ZnSnCl6 (R-3) | r2SCAN | average electron effective mass: 0.55 m_e
C16H16F3NO4 (P-1) | r2SCAN+rVV10 | average electron effective mass: 9.20 m_e
Th2SbON (I-4m2) | r2SCAN | average electron effective mass: 0.66 m_e
Ca2CuO2I (R-3m) | r2SCAN | average electron effective mass: 1.10 m_e